## Ba5V3O13 (barium vanadium oxide) (P6_3/m)
r²SCAN results
V/N: 17.9 Å3/atom

## Nb5Si4 (niobium silicide) (P6_3/mcm)
r²SCAN results
V/N: 15.7 Å3/atom

## BaAsF (Cmcm), biaxially strained by +2% in the (001) plane
r²SCAN results
V/N: 24.8 Å3/atom

## Nb4InC2P (P-6m2)
PBEsol results
V/N: 14.4 Å3/atom

## TiZn2Si (titanium zinc silicide) (P4/mmm), biaxially strained by -2% in the (001) plane
MACE-MPA-0 (machine-learned potential) results
V/N: 14.0 Å3/atom

## CaGa2GeN4 (I-42m), ISPIN = 1
r²SCAN results
V/N: 12.4 Å3/atom

## sodium antimonite (NaSbO2) (C2/c)
r²SCAN results
V/N: 15.5 Å3/atom

## CdIn6As4Se4 (F-43m)
r2SCAN+rVV10 results
V/N: 29.1 Å3/atom

## AcSb5O12 (R-3m)
r²SCAN results
V/N: 14.7 Å3/atom

## InGa4PN3Sb (Cm)
r²SCAN results
V/N: 16.6 Å3/atom

## KNa2P (potassium sodium phosphide) (R3m)
PET-MAD-S 1.6 (machine-learned potential) results
V/N: 30.8 Å3/atom

## ordered HfS1.5Se0.5 (R3m)
r2SCAN+D3(BJ) results
V/N: 22.8 Å3/atom

## Zr6CoSb2 (zirconium cobalt antimonide) (P-62m)
r²SCAN results
V/N: 21.2 Å3/atom

## NaZnGaF6 (sodium zinc gallium fluoride) (P-31c)
r²SCAN results
V/N: 12.5 Å3/atom

## HfZrCu2Ga2 (P-3m1)
r2SCAN+rVV10 results
V/N: 16.1 Å3/atom

## In4NPAs2 (P3m1)
PBEsol results
V/N: 24.0 Å3/atom